Task: estimate the MACE-MPA-0+D3(BJ) (machine-learned potential) result for TaNbCl6Br2 [C2].
Answer: volume of the unit cell 522.0 Å³ and number of formula units Z 2

Task: estimate the DFT-LDA result for Ta2O5 [Pbam].
Answer: volume of the unit cell 233.0 Å³ and number of formula units Z 2

Task: estimate the r²SCAN result for Cd2HgZnSTe3 [Amm2].
Answer: volume of the unit cell (16 atoms) 495.7 Å³ and volume per atom 30.98 Å³

Q: What does HSE give for Tl3TaS4 [I-43m]?
A: The volume of the unit cell (16 atoms) is 475.4 Å³ and the volume per atom is 29.71 Å³.

Task: estimate the r2SCAN+rVV10 result for Lu4Nb3VO16 [P2].
Answer: volume of the unit cell 275.5 Å³ and number of formula units Z 1

Task: estimate the r2SCAN+D3(BJ) result for Bi2P2Te4IBr3 [Cm].
Answer: volume of the unit cell 783.9 Å³, number of atoms in the cell 24 and volume per atom 32.66 Å³

Q: What does GGA-PBEsol give for TiTaRu2 [P4/mmm]?
A: The volume of the unit cell is 59.06 Å³ and the number of formula units Z is 1.

Q: What does GGA-PBEsol give for ScVSi2 [Pmc21]?
A: The volume of the unit cell is 119.5 Å³ and the number of formula units Z is 2.

Task: estimate the SevenNet-l3i5 (machine-learned potential) result for TaNbP2 [Imm2].
Answer: volume of the unit cell 128.4 Å³, number of formula units Z 2 and volume per atom 16.05 Å³

Q: What does OFR2 give for BeFe2Si [Fm-3m]?
A: The volume of the unit cell is 152.5 Å³ and the number of formula units Z is 4.

Task: estimate the BEEF-vdW result for RuAgO3 [Pmmm].
Answer: volume of the unit cell (Z = 1) 63.16 Å³

Task: estimate the Stillinger-Weber (force field) result for Cd4Hg4Te7Se [P3m1].
Answer: volume of the unit cell 528.4 Å³ and number of formula units Z 1

Q: What does HSE06+D3(BJ) give for TaS2 [Fmm2]?
A: The volume of the unit cell (Z = 4) is 220.9 Å³ and the volume per atom is 18.41 Å³.

Task: estimate the PET-MAD-S 1.6 (machine-learned potential) result for Ge7Si [Pmm2].
Answer: volume of the unit cell 180.4 Å³ and number of formula units Z 1

Q: What does BEEF-vdW give for LaGeNO2 [Imma]?
A: The volume of the unit cell (Z = 4) is 240.9 Å³.

Q: What does DFT-LDA give for GaAl4As4Sb [Imm2]?
A: The volume of the unit cell is 469.2 Å³, the number of formula units Z is 2 and the volume per atom is 23.46 Å³.

Task: estimate the r2SCAN+D3(BJ) result for Ba3RaF8 [Pm-3m].
Answer: volume of the unit cell 241.2 Å³ and number of atoms in the cell 12

Task: estimate the GGA-PBE result for In7GaP4As4 [Pmm2].
Answer: volume of the unit cell (16 atoms) 436.0 Å³

Q: What does r2SCAN+D3(BJ) give for In2AlNP2 [Imm2]?
A: The volume of the unit cell is 234.3 Å³ and the number of formula units Z is 2.

Task: estimate the GGA-PBEsol result for ordered Hf0.4Ti0.6N [R-3m].
Answer: volume of the unit cell (hexagonal axes) 304.9 Å³ and number of atoms in the cell 30

Q: What does r2SCAN+rVV10 give for YCF7 [P21]?
A: The volume of the unit cell is 940.3 Å³ and the number of formula units Z is 8.

Q: What does r2SCAN+rVV10 give for NaLaSn2Se4 [P2/m]?
A: The volume of the unit cell (8 atoms) is 220.9 Å³.

Q: What does r²SCAN give for Hf2TiO6 [Pbcn]?
A: The volume of the unit cell (Z = 4) is 411.8 Å³ and the volume per atom is 11.44 Å³.

Task: estimate the r2SCAN+rVV10 result for HfZr2TiSi4 [Pmm2].
Answer: volume of the unit cell 137.0 Å³, number of atoms in the cell 8 and volume per atom 17.13 Å³